Computed values

crystal & symmetry & system & theory & remark & highest phonon wavenumber at q = 0 (without LO–TO splitting) [1/cm] \\
\hline
intermetallic ZrFeNi6 & P4/mmm, tetragonal & - & EAM (force field) & without LO-TO splitting & 333 \\
Cs2SnHgBr6 (cesium tin mercury bromide) & R-3, rhombohedral & - & PET-OMAD-S (machine-learned potential) & without LO-TO splitting & 141 \\
NaLaZrO4 (sodium lanthanum zirconium oxide) & P4/nmm, tetragonal & - & PET-OMat-S (machine-learned potential) & without LO-TO splitting & 760 \\
SnCu2SeS2 & Cmc21, orthorhombic & - & DFT-r2SCAN & without LO-TO splitting & 348 \\
NaScCdH6 & P-6 & - & SevenNet-l3i5 (machine-learned potential) & without LO-TO splitting & 1266 \\
Au2C3S3 & P-1, triclinic & - & PET-OMAD-S (machine-learned potential) & without LO-TO splitting & 1469 \\
MgSe (magnesium selenide) & P42/mnm, tetragonal & P = 1.5 GPa & DFT-PBEsol & without LO-TO splitting & 317 \\
Al3O4F & Cc, monoclinic & - & DFT-r2SCAN & without LO-TO splitting & 858 \\
AgCu2F8 (silver copper fluoride) & I222, orthorhombic & - & DFT-r2SCAN & has imaginary modes; without LO-TO splitting & 642 \\
MnGa2O4 & Fd-3m & - & r²SCAN+U & without LO-TO splitting & 705 \\
rock-salt ScS & Fm-3m, cubic & -1.5% uniaxial strain parallel to [001] & optB86b-vdW & without LO-TO splitting & 352 \\
ThTe2O6 & P21/c, monoclinic & - & DFT-r2SCAN & without LO-TO splitting & 795 \\
Na2CuV2O4F6·2H2O & P21/c, monoclinic & - & DFT-r2SCAN & without LO-TO splitting & 3600 \\
CoCrV4O12 (cobalt chromium vanadium oxide) & P1, triclinic & - & r²SCAN+U & without LO-TO splitting & 962 \\
Cd4BeTe5 (cadmium beryllium telluride) & I-4, tetragonal & - & r²SCAN+rVV10 & without LO-TO splitting & 414 \\